Calculated properties

With r²SCAN, we obtain for magnesium tetraboride in Pnma a max. principal κ_L (300 K, BTE, r2SCAN) of 16.83 W/m-K.

Calculations on InAl2N3 in P6_3mc (temperature: 300) with r²SCAN yield a max. principal κ_L (300 K, BTE, r2SCAN) of 114.94 W/m-K, a κ_L (avg., isotopically pure, 300 K, r2SCAN-BTE) of 93.96 W/m-K, a 4-phonon to total scattering rate ratio for heat-carrying modes (phonon BTE, r2SCAN, 300 K) of 5.0 %, a thermal-conductivity-weighted median phonon mean free path at 300 K from r2SCAN BTE calculations of 202.5 nm, a phononic thermal conductivity κ_ph parallel to the crystallographic a axis at 300 K from the BTE at the r2SCAN level of 114.94 W/m-K and a κ_lat,b (300 K, BTE, r2SCAN) of 114.94 W/m-K.

With r²SCAN, we obtain for TlAgZn2As2S6 in I222 (temperature: 300) a max. principal κ_L (300 K, BTE, r2SCAN) of 0.54 W/m-K, a κ_L (avg., isotopically pure, 300 K, r2SCAN-BTE) of 0.49 W/m-K, a 4-phonon to total scattering rate ratio for heat-carrying modes (phonon BTE, r2SCAN, 300 K) of 19.1 %, a thermal-conductivity-weighted median phonon mean free path at 300 K from r2SCAN BTE calculations of 3.0 nm, a phononic thermal conductivity κ_ph parallel to the crystallographic a axis at 300 K from the BTE at the r2SCAN level of 0.45 W/m-K and a κ_lat,b (300 K, BTE, r2SCAN) of 0.47 W/m-K.

Calculations on Al2BiSb in I-42d with r2SCAN+rVV10 yield a max. principal κ_L (300 K, BTE, r2SCAN) of 19.00 W/m-K and a Δκ_L/κ_L from natural to isotopically pure composition (r2SCAN+vdW, 300 K) of 0.6 %.

Calculations on In2Ga3O6N in P3m1 with r²SCAN yield a max. principal κ_L (300 K, BTE, r2SCAN) of 22.05 W/m-K.

With r²SCAN, we obtain for BeAl2SiN4 in I-4 (temperature: 300, grain: 20) a max. principal κ_L (300 K, BTE, r2SCAN) of 135.24 W/m-K, a κ_L (avg., isotopically pure, 300 K, r2SCAN-BTE) of 132.61 W/m-K, a 4-phonon to total scattering rate ratio for heat-carrying modes (phonon BTE, r2SCAN, 300 K) of 2.0 %, a thermal-conductivity-weighted median phonon mean free path at 300 K from r2SCAN BTE calculations of 177.3 nm, a phononic thermal conductivity κ_ph parallel to the crystallographic a axis at 300 K from the BTE at the r2SCAN level of 135.24 W/m-K and a κ_lat,b (300 K, BTE, r2SCAN) of 135.24 W/m-K.

Calculations on copper zinc silicon sulfide in Pc with r²SCAN yield a max. principal κ_L (300 K, BTE, r2SCAN) of 6.75 W/m-K.

With r²SCAN, we obtain for MgCd2ZnO4 in Imma a max. principal κ_L (300 K, BTE, r2SCAN) of 5.26 W/m-K.

With r2SCAN+rVV10, we obtain for orpiment (arsenic trisulfide) a max. principal κ_L (300 K, BTE, r2SCAN) of 6.33 W/m-K.

With r²SCAN, we obtain for wolframite-type scandium tantalate (temperature: 300) a max. principal κ_L (300 K, BTE, r2SCAN) of 11.89 W/m-K, a κ_L (avg., isotopically pure, 300 K, r2SCAN-BTE) of 9.44 W/m-K, a 4-phonon to total scattering rate ratio for heat-carrying modes (phonon BTE, r2SCAN, 300 K) of 3.3 %, a thermal-conductivity-weighted median phonon mean free path at 300 K from r2SCAN BTE calculations of 42.0 nm, a phononic thermal conductivity κ_ph parallel to the crystallographic a axis at 300 K from the BTE at the r2SCAN level of 9.71 W/m-K and a κ_lat,b (300 K, BTE, r2SCAN) of 6.74 W/m-K.

Calculations on ZnGa2GeP4 in I-42m (temperature: 300) with r2SCAN+rVV10 yield a max. principal κ_L (300 K, BTE, r2SCAN) of 59.45 W/m-K, a κ_L (avg., isotopically pure, 300 K, r2SCAN-BTE) of 64.73 W/m-K, a 4-phonon to total scattering rate ratio for heat-carrying modes (phonon BTE, r2SCAN, 300 K) of 10.6 %, a thermal-conductivity-weighted median phonon mean free path at 300 K from r2SCAN BTE calculations of 611.5 nm, a phononic thermal conductivity κ_ph parallel to the crystallographic a axis at 300 K from the BTE at the r2SCAN level of 58.73 W/m-K and a κ_lat,b (300 K, BTE, r2SCAN) of 58.73 W/m-K.

Calculations on MgZn4Se5 in P3m1 with r²SCAN yield a max. principal κ_L (300 K, BTE, r2SCAN) of 13.62 W/m-K.

Calculations on Be3GeP2Te2 in P-4m2 (temperature: 300) with r2SCAN+rVV10 yield a max. principal κ_L (300 K, BTE, r2SCAN) of 63.10 W/m-K, a κ_L (avg., isotopically pure, 300 K, r2SCAN-BTE) of 74.01 W/m-K, a 4-phonon to total scattering rate ratio for heat-carrying modes (phonon BTE, r2SCAN, 300 K) of 7.0 %, a thermal-conductivity-weighted median phonon mean free path at 300 K from r2SCAN BTE calculations of 155.6 nm, a phononic thermal conductivity κ_ph parallel to the crystallographic a axis at 300 K from the BTE at the r2SCAN level of 63.10 W/m-K and a κ_lat,b (300 K, BTE, r2SCAN) of 63.10 W/m-K.

With r2SCAN+rVV10, we obtain for lead metagermanate in R-3 a max. principal κ_L (300 K, BTE, r2SCAN) of 15.93 W/m-K.